{"formula": "Cd3(SeO3)2Cl2", "sg": "C2/m", "xc": "r2SCAN", "principal EFG component Vzz at the Se site [×10²¹ V/m²]": -34.8, "ηQ(Se)": 0.09, "principal EFG component Vzz at the Cl site [×10²¹ V/m²]": -7.83, "ηQ(Cl)": 0.64, "unsigned quadrupole coupling constant (QCC) of Cl [MHz]": 15.5, "highest ν_NQR(Cl) [MHz]": 8.25}
{"formula": "C7H14ClN10NdO6", "sg": "P-1", "xc": "r2SCAN+rVV10", "principal EFG component Vzz at the Cl site [×10²¹ V/m²]": -3.46, "ηQ(Cl)": 0.94, "unsigned quadrupole coupling constant (QCC) of Cl [MHz]": 6.84, "highest ν_NQR(Cl) [MHz]": 3.89}
{"formula": "TaW2", "sg": "Cmcm", "xc": "r2SCAN", "principal EFG component Vzz at the Ta site [×10²¹ V/m²]": -1.42, "ηQ(Ta)": 0.95, "unsigned quadrupole coupling constant (QCC) of Ta [MHz]": 109, "highest ν_NQR(Ta) [MHz]": 21.0}
{"formula": "Hf4InC2Se", "sg": "P-6m2", "xc": "r2SCAN", "principal EFG component Vzz at the In site [×10²¹ V/m²]": -26.4, "ηQ(In)": 0.00, "unsigned quadrupole coupling constant (QCC) of In [MHz]": 492, "highest ν_NQR(In) [MHz]": 82.0, "principal EFG component Vzz at the C site [×10²¹ V/m²]": 0.22, "ηQ(C)": 0.00}
{"formula": "MoO2(OH)2·H2O", "sg": "Pc", "xc": "r2SCAN+rVV10", "principal EFG component Vzz at the Mo site [×10²¹ V/m²]": -12.1, "ηQ(Mo)": 0.66, "unsigned quadrupole coupling constant (QCC) of Mo [MHz]": 6.41, "highest ν_NQR(Mo) [MHz]": 1.79}
{"formula": "Pd5AgSb", "sg": "P4/mmm", "xc": "r2SCAN", "principal EFG component Vzz at the Sb site [×10²¹ V/m²]": -5.08, "ηQ(Sb)": 0.00, "unsigned quadrupole coupling constant (QCC) of Sb [MHz]": 66.7, "highest ν_NQR(Sb) [MHz]": 20.0}
{"formula": "Ca2NiPt3Sb4", "sg": "P-4m2", "xc": "r2SCAN", "principal EFG component Vzz at the Ca site [×10²¹ V/m²]": 0.61, "ηQ(Ca)": 0.38, "unsigned quadrupole coupling constant (QCC) of Ca [MHz]": 0.597, "highest ν_NQR(Ca) [MHz]": 0.126, "principal EFG component Vzz at the Ni site [×10²¹ V/m²]": -0.61, "ηQ(Ni)": 0.00}
{"formula": "CaMn3V4O12", "sg": "C2/m", "xc": "r2SCAN+U", "principal EFG component Vzz at the Ca site [×10²¹ V/m²]": -0.54, "ηQ(Ca)": 0.58, "unsigned quadrupole coupling constant (QCC) of Ca [MHz]": 0.533, "highest ν_NQR(Ca) [MHz]": 0.110}
{"formula": "SrCaAuSi3", "sg": "Fmmm", "xc": "r2SCAN", "principal EFG component Vzz at the Sr site [×10²¹ V/m²]": -1.33, "ηQ(Sr)": 0.96, "unsigned quadrupole coupling constant (QCC) of Sr [MHz]": 9.84, "highest ν_NQR(Sr) [MHz]": 1.51, "principal EFG component Vzz at the Ca site [×10²¹ V/m²]": 0.42, "ηQ(Ca)": 0.52}
{"formula": "SrCdGe", "sg": "Pnma", "xc": "r2SCAN", "principal EFG component Vzz at the Sr site [×10²¹ V/m²]": 1.98, "ηQ(Sr)": 0.43, "unsigned quadrupole coupling constant (QCC) of Sr [MHz]": 14.6, "highest ν_NQR(Sr) [MHz]": 2.40, "principal EFG component Vzz at the Cd site [×10²¹ V/m²]": 4.00, "ηQ(Cd)": 0.20}
{"formula": "Cs2BaTa2O7", "sg": "I4/mmm", "xc": "r2SCAN", "principal EFG component Vzz at the Cs site [×10²¹ V/m²]": 7.73, "ηQ(Cs)": 0.00, "unsigned quadrupole coupling constant (QCC) of Cs [MHz]": 0.641, "highest ν_NQR(Cs) [MHz]": 0.137, "principal EFG component Vzz at the Ba site [×10²¹ V/m²]": 1.25, "ηQ(Ba)": 0.00}
{"formula": "CaFe3Al9", "sg": "C2/m", "xc": "r2SCAN", "principal EFG component Vzz at the Ca site [×10²¹ V/m²]": 1.31, "ηQ(Ca)": 0.83, "unsigned quadrupole coupling constant (QCC) of Ca [MHz]": 1.29, "highest ν_NQR(Ca) [MHz]": 0.256}